Computed values

[r2SCAN+rVV10] a-SbSe (atomic ratio Sb:Se = 5:95) (remark: a learned potential made the glass): vibrational entropy at 300 K = 5.45 k_B per atom, zero-point energy (ZPE) = 23.6 meV atom⁻¹
[r2SCAN+rVV10] a-Si–Al–O–N (21.3 at.% Si, 18.9 at.% Al, 37.7 at.% O and 22.1 at.% N) (remark: a learned potential made the glass): vibrational entropy at 300 K = 1.46 k_B per atom, zero-point energy (ZPE) = 101 meV atom⁻¹
[r2SCAN+rVV10] a-GeSiSbTe (atomic ratio Ge:Si:Sb:Te = 24:16:15:45) (remark: a learned potential made the glass): vibrational entropy at 300 K = 5.10 k_B per atom, zero-point energy (ZPE) = 26.5 meV atom⁻¹
[DFT (r2SCAN)] CoB amorphous alloy (atomic ratio Co:B = 69:31) (remark: a learned potential made the glass): vibrational entropy at 300 K = 2.72 k_B per atom, zero-point energy (ZPE) = 56.1 meV atom⁻¹
[r2SCAN+rVV10] a-SiC0.121N0.394 (2.588 g/cc) (remark: a learned potential made the glass): vibrational entropy at 300 K = 1.77 k_B per atom, zero-point energy (ZPE) = 85.2 meV atom⁻¹
[r2SCAN+rVV10] amorphous Si66Al14Ti12B8 oxide (remark: a learned potential made the glass): vibrational entropy at 300 K = 1.73 k_B per atom, zero-point energy (ZPE) = 101 meV atom⁻¹
[r2SCAN+rVV10] a-Ta22.1Al5.3Y3.7O68.8 (remark: a learned potential made the glass): vibrational entropy at 300 K = 2.37 k_B per atom, zero-point energy (ZPE) = 73.3 meV atom⁻¹
[r2SCAN+rVV10] a-SiBC:H (24 at.% Si, 13 at.% B, 57 at.% C and 6 at.% H, 2.002 g/cc) (remark: a learned potential made the glass): vibrational entropy at 300 K = 1.138 k_B per atom, zero-point energy (ZPE) = 131 meV atom⁻¹
[r2SCAN+rVV10] a-GaGeTe (atomic ratio Ga:Ge:Te = 6:37:57) (remark: a learned potential made the glass): vibrational entropy at 300 K = 5.51 k_B per atom, zero-point energy (ZPE) = 20.8 meV atom⁻¹
[r2SCAN+rVV10] a-Si:H (72 at.% Si and 28 at.% H, 2.260 g/cc) (remark: a learned potential made the glass): vibrational entropy at 300 K = 1.98 k_B per atom, zero-point energy (ZPE) = 102 meV atom⁻¹
[DFT (r2SCAN)] CoFeZrNb amorphous alloy (atomic ratio Co:Fe:Zr:Nb = 50:21:17:12) (remark: a learned potential made the glass): vibrational entropy at 300 K = 3.91 k_B per atom, zero-point energy (ZPE) = 32.5 meV atom⁻¹
[DFT (r2SCAN)] FeCoNb amorphous alloy (atomic ratio Fe:Co:Nb = 53:36:11) (remark: a learned potential made the glass; some cells are partly ordered): vibrational entropy at 300 K = 3.61 k_B per atom, zero-point energy (ZPE) = 35.9 meV atom⁻¹